Calculated properties

formula; symmetry; system; theory; remark; magnetization M [Bohr magnetons per atom]
RuFe3Ta4; #123; -; r2SCAN; -; 0.47
Al4Pt2CoTa; #123; constrained to the TaCoNi2Al4 lattice; PBEsol; -; 0.04
Ni2USi2; #139; -; r2SCAN; -; 0.00
SnMoN2; Aem2; -; r2SCAN+rVV10; -; 0.00
YZr3Zn8; P3m1; -; r2SCAN; -; 0.38
Rh2Mo; #62; -; r2SCAN; -; 0.00
Mn2NbHf; #139; -; r2SCAN; -; 0.00
KPuO3Cl; Cmcm; -; r2SCAN+U; -; 0.33
Pt4Fe2MoCu; #123; ε_biax = +1.5% in the (001) plane, all other strains zero; TM; -; 0.88
MnTlF6; #148; -; TASK; -; 0.50
PuCrTl2S4; #10; -; r2SCAN; -; 1.00
Co2La2S5; #62; -; r2SCAN+rVV10; -; 0.00
Y3PN5; I4/mcm; -; r2SCAN; -; 0.08
GaCu3Mn2; #164; -; r2SCAN; -; 0.00
K3CsGe9; #107; -; r2SCAN; -; 0.00
CuAl2Se4O12; #14; -; r2SCAN+U+rVV10; -; 0.00
CeMoO4Br; Pc; -; r2SCAN+U; -; 0.14
Al2MgGeAs4; #121; -; r2SCAN; -; 0.00
KMnAlH6; P-6m2; -; r2SCAN; -; 0.00
MnFe2Pt; P4/mmm; -; r2SCAN; -; 2.56
α-O2AuF6; -; -; r2SCAN+rVV10; -; 0.11
Mg2AlO5B; #55; -; r2SCAN+rVV10; -; 0.00
V3SrO8; #12; -; r2SCAN+U; the magnetic order is undecided; 0.08
Ru4Nb5B; #63; -; r2SCAN; -; 0.00